Simulation summary

r²SCAN gives δ′-NbN (P63/mmc) (+1% biaxial strain in the (0001) plane) a basal-plane ρλ of 27.26 10⁻¹⁶ Ω m², a (ρλ)_c of 19.11 10⁻¹⁶ Ω m², a strain energy E_s of 4.961 meV atom⁻¹ and an average of the two in-plane principal stresses (tension taken as positive) of 7.285 GPa.
optB88-vdW gives TaAl (P4/mmm, no. 123) a basal-plane ρλ of 15.62 10⁻¹⁶ Ω m² and a (ρλ)_c of 9.667 10⁻¹⁶ Ω m².
r²SCAN gives rock-salt ScS (Fm-3m) (+2% biaxial strain in the (111) plane) a basal-plane ρλ of 9.038 10⁻¹⁶ Ω m², a (ρλ)_c of 9.004 10⁻¹⁶ Ω m², a strain energy E_s of 7.128 meV atom⁻¹ and an average of the two in-plane principal stresses (tension taken as positive) of 3.088 GPa.
r²SCAN gives Zr2HfN3 (P-3m1, no. 164) a basal-plane ρλ of 7.079 10⁻¹⁶ Ω m², a (ρλ)_c of 8.092 10⁻¹⁶ Ω m², a ν_VRH of 0.248, an aggregate compressional wave velocity V_P of 7.187 km/s, a polycrystalline shear wave velocity of 4.162 km/s and a Debye temperature Θ_D from the average sound velocity of 602.3 K.
r²SCAN predicts that TiTaMo2 (P4mm, no. 99) has a basal-plane ρλ of 5.750 10⁻¹⁶ Ω m² and a (ρλ)_c of 8.819 10⁻¹⁶ Ω m².
GGA-PBEsol predicts that NiAs-type NiSb (-3% strain applied along the [0001] axis) has a basal-plane ρλ of 8.273 10⁻¹⁶ Ω m², a (ρλ)_c of 10.73 10⁻¹⁶ Ω m², a strain energy E_s of 7.459 meV atom⁻¹ and an axial stress under uniaxial loading (tensile positive) of -4.731 GPa.
r²SCAN gives α-Ti (P63/mmc) (-1.6% biaxial strain in the (0001) plane) a basal-plane ρλ of 13.66 10⁻¹⁶ Ω m², a (ρλ)_c of 10.35 10⁻¹⁶ Ω m², a strain energy E_s of 6.142 meV atom⁻¹ and an average of the two in-plane principal stresses (tension taken as positive) of -3.713 GPa.
GGA-PBEsol predicts that L10 TiGa has a basal-plane ρλ of 8.419 10⁻¹⁶ Ω m² and a (ρλ)_c of 12.24 10⁻¹⁶ Ω m².
GGA-PBEsol gives WP (P63/mmc, no. 194) a basal-plane ρλ of 13.08 10⁻¹⁶ Ω m² and a (ρλ)_c of 7.027 10⁻¹⁶ Ω m².
PBE+D3 gives B2 AuZn (Pm-3m) (+1% uniaxial strain along [111]) a basal-plane ρλ of 8.342 10⁻¹⁶ Ω m², a (ρλ)_c of 8.079 10⁻¹⁶ Ω m², a strain energy E_s of 0.529 meV atom⁻¹ and an axial stress under uniaxial loading (tensile positive) of 1.127 GPa.
r²SCAN gives face-centered cubic Pt (under biaxial strain of +2.4% in the (001) plane) a basal-plane ρλ of 3.787 10⁻¹⁶ Ω m², a (ρλ)_c of 3.706 10⁻¹⁶ Ω m², a strain energy E_s of 10.09 meV atom⁻¹ and an average of the two in-plane principal stresses (tension taken as positive) of 4.041 GPa.
GGA-PBEsol gives TiTaN2 (P-6m2, no. 187) (in the HfTaN2 lattice) a basal-plane ρλ of 18.23 10⁻¹⁶ Ω m² and a (ρλ)_c of 7.291 10⁻¹⁶ Ω m².